Task: estimate the r2SCAN meta-GGA result for tetragonal KNaPrTaO5 (P4/nmm).
Answer: second-order elastic constant C11 186 GPa, second-order elastic constant C12 39.1 GPa, second-order elastic constant C13 46.6 GPa, second-order elastic constant C33 116 GPa, second-order elastic constant C44 32.0 GPa and second-order elastic constant C66 29.7 GPa

Q: What does r2SCAN with HSE06 band edges give for a Li_Ca center in trigonal CaTiTeO6 (P312)?
A: The 0–0 transition energy for electron capture starting from charge state 0 is 3.21 eV, the reorganization energy for electron capture by the q = 0 defect is 1.31 eV, the mean phonon energy ħω for electron capture at q = 0 is 59 meV, the lower-bound estimate of the Huang–Rhys parameter S for electron trapping in charge state 0 is 22.2, the classical NMP barrier (e⁻ capture, initial charge state 0) is 0.69 eV and the PL peak position for radiative electron capture by the 0 charge state is 1.90 eV.

Q: What does r2SCAN+rVV10 give for the tetragonal Ti5Se4(110)/cubic CaO(100) interface?
A: The d_min (film–substrate) is 2.13 Å and the interface dipole potential is 2.72 eV.

Q: What does HSE06 hybrid DFT give for C8H14CaCl2N6O4 (P-1)?
A: The computed lowest direct bandgap is 4.91 eV and the computed band gap with SOC is 4.87 eV.

Task: estimate the r2SCAN+rVV10 result for triclinic C2H9ClFeN3O3S (P-1).
Answer: n(N 2p) per atom summed over filled states 3.2, normalized first moment of the occupied N 2p projected density of states about the VBM -7.07 eV, n(H 1s) per atom summed over filled states 0.5, normalized first moment of the occupied H 1s projected density of states about the VBM -6.67 eV, n(S 3p) per atom summed over filled states 4.1 and normalized first moment of the occupied S 3p projected density of states about the VBM -3.36 eV

Q: What does r2SCAN+rVV10 give for the SiO2(001) [I-42d]/cubic Lu2Ti2O7(100) interface?
A: The separation work is 2.19 J m-2, the d_min (film–substrate) is 1.64 Å and the interface dipole potential is 4.30 eV.

Q: What does r2SCAN meta-GGA give for tetragonal AuZn2Ge (P4/mmm)?
A: The computed band-gap energy is 0.00 eV.

Task: estimate the r2SCAN with HSE06 band edges result for a V_Ag center in monoclinic Ag2Ti4O9 (C2/m) (chemical potentials from equilibrium with the compound's decomposition products, position 4i, (x, y, z) = (0.02, 0, 0.38)) (remark: further charges may be stable).
Answer: formation energy at the VBM for charge state 0 0.68 eV and formation energy at the VBM for charge state -1 1.44 eV